DFT-r2SCAN gives F4 Pd1 Sr1 (I4/mcm, no. 140) (remark: By 300 K the gap moves by over half of itself, which is too much for a theory of second order) an average high-frequency dielectric constant ε_∞ of 2.60, an average total dielectric constant (electronic + ionic) of 5.8, a mean polar optical phonon energy of 40 meV and a mean energy of the phonon modes ⟨E_ph⟩ of 31 meV.